Computed values

When tetragonal Fe2IrRuTi2Zn2 [P-4m2, #115] is calculated with MACE-MPA-0 (machine-learned potential), the unit cell volume is 109.2 Å³ and the number of formula units Z is 1.
When hexagonal close-packed V is calculated with revTPSS, the volume of the conventional unit cell is 26.89 Å³ and the number of atoms in the cell is 2.
We ran PET-OMat-S (machine-learned potential) on tetragonal Cu6MoTi [P4/mmm, #123] and found that its cell volume (8 atoms) is 105.2 Å³ and its volume per atom is 13.15 Å³.
We ran r2SCAN on hexagonal GaHRaSi [P63mc, #186] and found that its cell volume is 176.3 Å³ and its number of atoms in the cell is 8.
We ran PBEsol on orthorhombic BaBiSbSr3 [Imm2, #44] and found that its unit cell volume is 457.6 Å³ and its number of formula units Z is 2.
When tetragonal HgMgTe4Zn2 [P-4m2, #115] is calculated with PBE, the unit cell volume is 259.7 Å³ and the number of formula units Z is 1.
We ran r2SCAN+rVV10 on w-BN [P63mc] and found that its unit-cell volume (Z = 2) is 23.52 Å³.
When orthorhombic H4KNaRb2 [Cmmm, #65] is calculated with rev-vdW-DF2, the unit cell volume is 351.5 Å³, the number of formula units Z is 2 and the volume per atom is 21.97 Å³.
When NiSi [Pmmn] is calculated with PET-OMat-S (machine-learned potential), the unit cell volume (4 atoms) is 46.26 Å³.
When orthorhombic Mg2SSe [Pna21, #33] is calculated with r2SCAN, the conventional cell volume is 390.7 Å³ and the number of atoms in the cell is 16.
We ran r2SCAN on orthorhombic N3VW [Pca21, #29] and found that its volume of the unit cell is 384.8 Å³ and its number of formula units Z is 8.
When triclinic AlPS2Se2 [P1, #1] is calculated with HSE06, the conventional cell volume is 150.2 Å³, the number of formula units Z is 1 and the volume per atom is 25.04 Å³.
We ran PET-OMat-S (machine-learned potential) on fluorite-type PtGa2 [Fm-3m] and found that its volume of the unit cell is 218.2 Å³ and its number of atoms in the cell is 12.
When orthorhombic Ge6Ta2W [C222, #21] is calculated with MACE-MPA-0 (machine-learned potential), the unit cell volume (18 atoms) is 286.0 Å³.
We ran PBEsol on triclinic Hg2MgPbS3Te [P1, #1] and found that its volume of the conventional unit cell (Z = 1) is 220.1 Å³.
When tetragonal HfIn3Y2 [P4/mmm, #123] is calculated with HSE06, the volume of the unit cell is 146.3 Å³ and the number of formula units Z is 1.